r2SCAN+rVV10 run on C₁₂H₁₂NaO₁₂Tb (#20) finished: exfoliation energy without relaxing the layer = 244.5 meV/Å², layer spacing in the crystal = 15.16 Å, shortest contact between layers = 1.59 Å
r2SCAN+rVV10 run on Sr(OH)₂·H₂O (#26) finished: exfoliation energy without relaxing the layer = 171.3 meV/Å², layer spacing in the crystal = 6.12 Å, shortest contact between layers = 1.63 Å